Computed values

crystal & symmetry & case & functional & remark & result \\
\hline
YCuTeS & P21/c & Fe on Cu's site & HSE06 & - & (0/+1) CTL above the VBM 0.77 eV; donor ionization energy (0/+1) 0.36 eV \\
K$_{2}$NpPuTe$_{4}$ & P2/m, no. 10 & - & r²SCAN+rVV10 & - & atomic volume 37 Å^3/atom \\
Fe$_{3}$Ni & P4/mmm, no. 123 & (111) facet & r2SCAN & - & surface energy σ 2.3 J m⁻² \\
BaTa$_{2}$O$_{6}$ (barium metatantalate) & Pmma, no. 51 & (100) facet, outermost layer a half-occupied layer of BaO, subsurface O, from the bulk band edges & r2SCAN & - & VBM depth below vacuum 5.7 eV \\
TiNiPt$_{2}$ & P4/mmm, no. 123 & (212) facet, without spin polarization & r2SCAN & - & surface energy σ 2.3 J m⁻² \\
TiSnO3 & P21/m & N on O's site, site 2e at 0.31 0.25 0.39 & HSE06 & - & (+2/+3) CTL above the VBM 0.16 eV; (+2/+3) CTL below the CBM 2.92 eV; (+1/+2) CTL above the VBM 0.27 eV; (+1/+2) CTL below the CBM 2.81 eV; (-1/+1) CTL above the VBM 0.84 eV; (-1/+1) CTL below the CBM 2.24 eV \\
Cu$_{2}$HgSnTeSe$_{3}$ & Cm, no. 8 & - & r²SCAN+rVV10 & - & B/G 2.93; v$_{l}$ 3.64 km/s; shear wave velocity 1.76 km/s; v$_{m}$ 1.98 km/s; Debye temperature 200 K; theoretical minimum κ$_{L}$ 0.46 W/(m K) \\
a-La$_{40}$O$_{60}$ (at.%) & - & point defect Mg$_{\mathrm{La}}$ & HSE06 & this method missed its lab check; a learned potential made the glass & σ[ε$_{vert}$(0→-1) − E$_{VBM}$] over sites 0.38 eV \\
HfS$_{2}$ (hafnium disulfide) & P6$_{3}$/mmc, no. 194 & point defect Ce$_{\mathrm{Hf}}$, growth conditions giving the lowest defect formation energy & r²SCAN+rVV10 with HSE06 band edges & - & defect formation enthalpy with the Fermi energy at midgap 1.22 eV \\
YMgIn & P6$_{3}$/mmc, no. 194 & - & r2SCAN & - & single-crystal elastic constant C11 122 GPa; single-crystal elastic constant C12 29.4 GPa; single-crystal elastic constant C13 33.6 GPa; single-crystal elastic constant C33 86.0 GPa; single-crystal elastic constant C44 50.4 GPa \\
Rb2IBr3 & P42/nmc & - & r²SCAN+rVV10 & - & energy above the convex hull 90 meV per atom; cohesive energy (E$_{coh}$) 2.56 eV atom⁻¹; ρ 3.57 g/cm³; spin-orbit-corrected formation energy per atom -1.296 eV atom⁻¹ \\
Zr$_{3}$Cu$_{3}$Al$_{2}$ & P6$_{3}$/mcm, no. 193 & - & r2SCAN & - & V$_{zz}$ at the Zr nucleus -4.64 ×10²¹ V/m²; η$_{Q}$(Zr) 0.67; size of the Zr NMR quadrupolar coupling C$_{Q}$ 19.7 MHz; maximum zirconium nuclear quadrupole resonance (NQR) frequency 5.51 MHz; V$_{zz}$ at the Cu nucleus -0.16 ×10²¹ V/m²; η$_{Q}$(Cu) 0.30 \\
AgInSiTe4 & I-4 & - & r²SCAN+rVV10 & - & ρ 5.46 g/cm³; energy relative to competing phases 20 meV per atom; cohesive energy (E$_{coh}$) 3.17 eV atom⁻¹ \\
tavorite lithium cobalt fluorosulfate & - & - & r²SCAN+U & - & energy above the convex hull 6 meV per atom; ρ 3.39 g/cm³ \\
niobium phosphide (103) on a beryllium selenide (110) substrate & - & - & r²SCAN+rVV10 & this method failed a lab check: work of separation & ideal work of separation 0.609 J m⁻² \\
Rb$_{3}$TbDy$_{2}$O$_{6}$ & C2/m, no. 12 & - & HSE06 & 4f levels left out & computed minimum direct band gap 5.16 eV \\